DFT results

hybrid DFT (HSE06) gives orthorhombic CaNi2O5 (Pmmn) a total magnetic moment of 0.00 μB/formula unit.
DFT (PBEsol) gives cubic Fe7Rh (Fm-3m) (remark: doubtful: a reported test of magnetic order or of stability may not show what is said of it; another spin order may be lower) a net moment per formula unit of 3.24 μB.